First-principles data

Crystal & Symmetry & Theory & Result \\
\hline
Hf3ZnIn2 & P4/mmm & r2SCAN & nearest-neighbour Hf–Zn distance 2.87 Å; nearest-neighbour Hf–Hf distance 3.08 Å; nearest-neighbour In–In distance 3.08 Å \\
MgZn2BeO4 & I-42m & r2SCAN & nearest-neighbour Be–O distance 1.67 Å; nearest-neighbour Zn–O distance 1.96 Å; nearest-neighbour Mg–O distance 1.98 Å \\
Ta2O3(SO3)2 & P21/c & r2SCAN & nearest-neighbour S–O distance 1.52 Å; nearest-neighbour Ta–O distance 1.89 Å \\
beta-platinum dioxide & - & r2SCAN & nearest-neighbour Pt–O distance 2.00 Å \\
MgFeCr4O8 & Cm & r2SCAN+U & nearest-neighbour Mg–O distance 1.97 Å; nearest-neighbour Cr–O distance 1.99 Å; nearest-neighbour Fe–O distance 1.99 Å \\
LiCuPdCl6 & P42nm & r2SCAN & nearest-neighbour Cu–Cl distance 2.29 Å; nearest-neighbour Pd–Cl distance 2.32 Å; nearest-neighbour Li–Cl distance 2.42 Å \\
MnPtZn & P-62m & r2SCAN & nearest-neighbour Pt–Zn distance 2.60 Å; nearest-neighbour Mn–Pt distance 2.72 Å \\
Sc12Co6Sb & Im-3 & r2SCAN & nearest-neighbour Co–Co distance 2.14 Å; nearest-neighbour Sc–Co distance 2.44 Å; nearest-neighbour Sc–Sb distance 3.22 Å \\
TiCu5Ga2 & P4/mmm & r2SCAN & nearest-neighbour Cu–Cu distance 2.53 Å; nearest-neighbour Cu–Ga distance 2.53 Å; nearest-neighbour Ti–Cu distance 2.58 Å \\
K3Tl3PbO8 & R-3m & r2SCAN & nearest-neighbour Pb–O distance 2.21 Å; nearest-neighbour Tl–O distance 2.29 Å; nearest-neighbour K–O distance 2.74 Å \\
Cs2Ru(NO)(C2O4)Cl3 & P-1 & r2SCAN & nearest-neighbour O–N distance 1.15 Å; nearest-neighbour C–O distance 1.22 Å; nearest-neighbour Ru–N distance 1.72 Å; nearest-neighbour Ru–Cl distance 2.38 Å; nearest-neighbour Cs–O distance 3.06 Å \\
La2TiPt4Ga3 & P-4m2 & r2SCAN & nearest-neighbour Pt–Ga distance 2.51 Å; nearest-neighbour Ti–Pt distance 2.60 Å; nearest-neighbour La–Pt distance 3.29 Å \\
ericlaxmanite (Cu4O(AsO4)2) & - & r2SCAN & nearest-neighbour As–O distance 1.67 Å; nearest-neighbour Cu–O distance 1.91 Å \\
Sc6SbSe4 & Cmcm & r2SCAN & nearest-neighbour Sc–Se distance 2.60 Å; nearest-neighbour Sc–Sb distance 2.89 Å \\
As5Te7At & Cm & r2SCAN+rVV10 & nearest-neighbour As–Te distance 2.64 Å; nearest-neighbour As–At distance 3.05 Å \\
LiTlCaF6 & P42nm & r2SCAN & nearest-neighbour Li–F distance 2.08 Å; nearest-neighbour Tl–F distance 2.17 Å; nearest-neighbour Ca–F distance 2.23 Å \\
Ag2CuTe2S6 & C2/m & r2SCAN & nearest-neighbour Cu–S distance 2.31 Å; nearest-neighbour Te–S distance 2.59 Å; nearest-neighbour Ag–S distance 2.66 Å \\
MnCoRhZn & F-43m & r2SCAN & nearest-neighbour Co–Zn distance 2.56 Å; nearest-neighbour Mn–Co distance 2.56 Å; nearest-neighbour Mn–Rh distance 2.56 Å \\
Sr2MgPd4In3 & P-4m2 & r2SCAN & nearest-neighbour Pd–In distance 2.65 Å; nearest-neighbour Mg–Pd distance 2.70 Å; nearest-neighbour Sr–Pd distance 3.42 Å \\
RbBa2PuO6 & P21/c & r2SCAN+U & nearest-neighbour Pu–O distance 1.99 Å; nearest-neighbour Ba–O distance 2.64 Å; nearest-neighbour Rb–O distance 2.71 Å \\
Ag3PdF6 & Fmmm & r2SCAN & nearest-neighbour Pd–F distance 1.94 Å; nearest-neighbour Ag–F distance 2.15 Å \\
Sr3Pt7Al2 & R-3m & r2SCAN & nearest-neighbour Pt–Al distance 2.50 Å; nearest-neighbour Pt–Pt distance 2.80 Å; nearest-neighbour Sr–Al distance 3.25 Å; nearest-neighbour Sr–Pt distance 3.26 Å \\
La3Pd2Zn9 & Immm & r2SCAN & nearest-neighbour Zn–Zn distance 2.58 Å; nearest-neighbour Pd–Zn distance 2.60 Å; nearest-neighbour La–Zn distance 3.08 Å \\
In2PoS2 & I41md & r2SCAN+rVV10 & nearest-neighbour In–S distance 2.48 Å; nearest-neighbour In–Po distance 2.82 Å \\
Sr2PbGe2 & Cmmm & r2SCAN & nearest-neighbour Ge–Ge distance 2.50 Å; nearest-neighbour Pb–Ge distance 3.10 Å; nearest-neighbour Sr–Ge distance 3.27 Å \\
BaNiAl6 & P4/mmm & r2SCAN & nearest-neighbour Ni–Al distance 2.53 Å; nearest-neighbour Al–Al distance 2.62 Å; nearest-neighbour Ba–Al distance 3.34 Å \\
La3NiGa10 & Pmmm & r2SCAN & nearest-neighbour Ga–Ga distance 2.44 Å; nearest-neighbour Ni–Ga distance 2.50 Å; nearest-neighbour La–Ga distance 3.21 Å \\
copper germanate & Pbam & r2SCAN+U & nearest-neighbour Ge–O distance 1.74 Å; nearest-neighbour Cu–O distance 1.94 Å \\
K2Th2SnTe6 & C2/m & r2SCAN+rVV10 & nearest-neighbour Th–Te distance 3.13 Å; nearest-neighbour Sn–Te distance 3.19 Å; nearest-neighbour K–Te distance 3.50 Å \\
HoWC2 & Pnma & r2SCAN & nearest-neighbour W–C distance 2.01 Å; nearest-neighbour Ho–C distance 2.44 Å \\
HfMoP & P-62m & r2SCAN & nearest-neighbour Mo–P distance 2.44 Å; nearest-neighbour Hf–P distance 2.71 Å \\
Ca2H3I & P-3m1 & r2SCAN & nearest-neighbour Ca–H distance 2.27 Å; nearest-neighbour H–H distance 2.52 Å; nearest-neighbour Ca–I distance 3.31 Å \\